Calculated properties

HSE run on B7 Ga24 N32 Nb1 [#1] finished: unit-cell volume = 673.3 Å³, number of atoms in the cell = 64
r²SCAN+U run on Cu16 Fe1 O32 Y7 [#5] finished: unit-cell volume (Z = 2) = 1200 Å³, volume per atom = 10.71 Å³
r²SCAN+rVV10 run on Pt3 Rh4 Se13 [#143] finished: unit-cell volume (40 atoms) = 801.6 Å³
r²SCAN run on Al2 Si2 Y1 [#164] finished: unit-cell volume (5 atoms) = 100.1 Å³, volume per atom = 20.02 Å³
HSE run on Ga2 N2 Nb1 Zr3 [#156] finished: unit-cell volume (8 atoms) = 123.5 Å³
r²SCAN+rVV10 run on Sc1 Te3 [#63] finished: unit-cell volume (16 atoms) = 448.0 Å³
PBE+U run on NdNiO3 [Pnma] finished: unit-cell volume (20 atoms) = 231.0 Å³
r²SCAN+rVV10 run on Cu1 Pu1 Rb1 Se2 Te1 [#11] finished: unit-cell volume (12 atoms) = 362.4 Å³, volume per atom = 30.20 Å³
r²SCAN+U run on Ni1 O6 Te1 Ti1 [#163] finished: unit-cell volume (18 atoms) = 197.1 Å³, volume per atom = 10.95 Å³
LDA run on ordered Ca0.25Sr0.75S [#123] finished: unit-cell volume = 199.9 Å³, number of atoms in the cell = 8
r²SCAN run on I4 K1 La1 [#13] finished: unit-cell volume = 606.1 Å³, number of formula units Z = 2, volume per atom = 50.51 Å³
SevenNet-0+D3(BJ) (machine-learned potential) run on Ca12SiGe3O4 [Pmm2] finished: unit-cell volume (20 atoms) = 408.9 Å³